Rb2AgVS4 [No. 70]
functional: r²SCAN + SOC
undoped Seebeck coefficient (a, 900 K): 842 μV/K